DFT results

NaCd4P3 in R-3m, #166 by r2SCAN → ρ 5.15 g/cm³, energy above the convex hull of competing phases -5 meV/atom, cohesive energy 2.21 eV/atom